{"compound": "Rb2AgCl3", "space_group": "Pnma", "system": "(001) surface, ending in Rb over Cl and, on the other side, ending in Ag over Cl", "method": "r2SCAN+rVV10", "mean surface energy [J/m²]": 0.27, "filled surface states above valence top [eV]": 0.23, "mean tensile surface stress averaged over directions [N/m]": 0.0}
{"compound": "Ag₃FeF₈(010) slab", "space_group": "P1, No. 1", "system": "top layer F, then AgF and, on the other side, top layer F, then F and 2 Ag", "method": "r²SCAN", "mean surface energy [J/m²]": 0.33, "mean tensile surface stress averaged over directions [N/m]": 0.9}
{"compound": "SrZn₂Ge₂(101) slab", "space_group": "I4/mmm, No. 139", "system": "top layer Zn, then Ge and, on the other side, top layer Sr, then Zn", "method": "r²SCAN", "mean surface energy [J/m²]": 0.89, "mean tensile surface stress averaged over directions [N/m]": 1.3}
{"compound": "τ-manganese aluminum(100) slab", "system": "top layer Mn, then Al and, on the other side, top layer Al, then Mn", "method": "r²SCAN", "mean surface energy [J/m²]": 1.87, "mean tensile surface stress averaged over directions [N/m]": 1.2}
{"compound": "MgAuGa(112̄0) slab", "space_group": "P6̄2m, No. 189", "system": "top layer half a plane of Ga, then 2 Ga and, on the other side, top layer half a plane of Ga, then 2 Mg", "method": "r²SCAN", "mean surface energy [J/m²]": 1.09, "mean tensile surface stress averaged over directions [N/m]": 0.5}
{"compound": "HfVGe(101) slab", "space_group": "I4/mmm, No. 139", "system": "top layer Ge, then V and, on the other side, top layer Hf, then V", "method": "r²SCAN", "mean surface energy [J/m²]": 2.62, "mean tensile surface stress averaged over directions [N/m]": 2.3}
{"compound": "Nd2CuO4-type La₂PdO₄(101) slab", "system": "top layer PdO, then O and, on the other side, top layer O, then La", "method": "r²SCAN", "mean surface energy [J/m²]": 1.05, "mean tensile surface stress averaged over directions [N/m]": 1.2}
{"compound": "Laves phase U₂Fe₃Ge(101̄1) slab", "system": "top layer half a plane of UFe, then Ge and, on the other side, top layer half a plane of UFe, then U", "method": "r²SCAN", "mean surface energy [J/m²]": 1.75, "mean tensile surface stress averaged over directions [N/m]": 1.2}
{"compound": "β-niobium monohydride(001) slab", "system": "top layer Nb, then H and, on the other side, top layer H, then Nb", "method": "r²SCAN", "mean surface energy [J/m²]": 2.37, "mean tensile surface stress averaged over directions [N/m]": 3.9}
{"compound": "AlZr₃N₂(0001) slab", "space_group": "P6₃/mmc, No. 194", "system": "top layer Al, then Zr and, on the other side, top layer Zr, then N, Zr and N", "method": "r²SCAN", "mean surface energy [J/m²]": 2.17, "mean tensile surface stress averaged over directions [N/m]": 2.7}
{"compound": "LaMnSi₂(010) slab", "space_group": "Cmcm, No. 63", "system": "top layer half a plane of La, then Si", "method": "r²SCAN", "mean surface energy [J/m²]": 1.28, "mean tensile surface stress averaged over directions [N/m]": 0.8}
{"compound": "Ba₃MnNb₂O₉ (barium manganese niobate)", "space_group": "P3̄m1, No. 164", "system": "(101̄1) surface, top layer half a plane of MnO₂, then BaO", "method": "r2SCAN+U", "mean surface energy [J/m²]": 1.11, "empty surface states below conduction bottom [eV]": 0.10, "mean tensile surface stress averaged over directions [N/m]": -0.2}
{"compound": "Sb₂AsSe(001) slab", "space_group": "Cm, No. 8", "system": "top layer Se, then Sb and, on the other side, top layer As, then Sb", "method": "r2SCAN+rVV10", "mean surface energy [J/m²]": 0.14, "mean tensile surface stress averaged over directions [N/m]": 0.3}
{"compound": "Sr₂Pt₃AuSi₄(100) slab", "space_group": "P4̄m2, No. 115", "system": "top layer SrPt₂Si₂, then SrPtAuSi₂ and, on the other side, top layer SrPtAuSi₂, then SrPt₂Si₂", "method": "r²SCAN", "mean surface energy [J/m²]": 1.06, "mean tensile surface stress averaged over directions [N/m]": 1.9}
{"compound": "Cd₂Si₂AsP₃(111̄) slab", "space_group": "C2, No. 5", "system": "top layer P, then Si and, on the other side, top layer P, then CdSi", "method": "r²SCAN", "mean surface energy [J/m²]": 0.76, "empty surface states below conduction bottom [eV]": 0.39, "mean tensile surface stress averaged over directions [N/m]": 0.9}
{"compound": "ordered Ge₀.₇₅Si₀.₂₅(100) slab", "space_group": "P4̄m2, No. 115", "system": "top layer 2 Ge, then GeSi and, on the other side, top layer GeSi, then 2 Ge", "method": "r²SCAN", "mean surface energy [J/m²]": 1.32, "mean tensile surface stress averaged over directions [N/m]": 0.4}